Compound  Space group  Theory  Remark  Result
Mg$_3$ZnSe$_2$Te$_2$  R3m  PET-OMat-S+D3(BJ) (machine-learned potential)  -  unit cell volume (hexagonal axes) 675.8 Å³; number of formula units Z 3
Ge$_4$N$_4$SO  Cm  HSE  -  unit cell volume (20 atoms) 291.1 Å³
InScPI  P4mm  optB88-vdW  -  unit cell volume 122.9 Å³; number of atoms in the cell 4
BiInSe2Te  R3m  PET-OMAD-S+D3(BJ) (machine-learned potential)  -  unit cell volume (hexagonal axes) 396.4 Å³; number of formula units Z 3; volume per atom 26.43 Å³
nitrosonium hexafluorophosphate  P-1  r2SCAN+rVV10  -  unit cell volume (18 atoms) 203.8 Å³; volume per atom 11.32 Å³
Sn2Ge3SiN8  C2  GGA-PBE  -  unit cell volume 348.6 Å³; number of formula units Z 2
LaY3Sc4O12  Pm  SevenNet-0 (machine-learned potential)  -  unit cell volume 256.7 Å³; number of atoms in the cell 20
In$_6$GaP$_7$  R3m  SevenNet-0 (machine-learned potential)  -  unit cell volume (hexagonal axes) 1076 Å³; number of atoms in the cell 42
omega-phase titanium  -  r²SCAN  -  unit cell volume (3 atoms) 51.05 Å³; volume per atom 17.02 Å³
Ag$_2$InGaS$_4$  I-4  GGA-PBE  -  unit cell volume (16 atoms) 378.2 Å³
TaO(AsO4)  Pnma  GGA-PBEsol  -  unit cell volume 394.0 Å³; number of atoms in the cell 28
Mg$_2$Zn$_3$S$_3$Te$_2$  R3m  HSE  -  unit cell volume (hexagonal axes) 739.4 Å³; number of formula units Z 3; volume per atom 24.65 Å³
NiPd$_2$Se  Cmcm  r²SCAN  -  unit cell volume 239.4 Å³; number of formula units Z 4
palladium monosilicide  P2$_1$3  GGA-PBE  -  unit cell volume 116.7 Å³; number of atoms in the cell 8; volume per atom 14.59 Å³
SrCaTi$_2$O$_6$  Pmm2  GGA-PBEsol  -  unit cell volume 117.5 Å³; number of formula units Z 1
Ti$_5$Cu$_3$  P4/mmm  r2SCAN+rVV10  -  unit cell volume 118.5 Å³; number of atoms in the cell 8
HfTi$_3$O$_8$  I-42m  GGA-PBEsol  -  unit cell volume 240.5 Å³; number of atoms in the cell 24
MgTe  R3m  r²SCAN  -  unit cell volume (hexagonal axes) 607.6 Å³; number of atoms in the cell 18; volume per atom 33.76 Å³
Tl2Mn3S6  C2/m  r²SCAN  -  unit cell volume 479.8 Å³; number of formula units Z 2; volume per atom 21.81 Å³
SrHg$_4$Ge$_3$  P4/mmm  HSE  -  unit cell volume 196.7 Å³; number of formula units Z 1
Zn$_3$Sn$_3$P$_4$  R3m  r2SCAN+rVV10  -  unit cell volume (hexagonal axes) 627.0 Å³; number of formula units Z 3
Nb$_4$B$_2$SnTe  P-6m2  r²SCAN  -  unit cell volume 133.3 Å³; number of formula units Z 1
TiAu2Cu  P4/mmm  EAM (force field)  doubtful: it relaxed to a cell whose proportions differ from the given one's by over 8%  unit cell volume (4 atoms) 64.26 Å³
InSbSTe$_2$  Cm  GGA-PBEsol  -  unit cell volume 556.6 Å³; number of atoms in the cell 20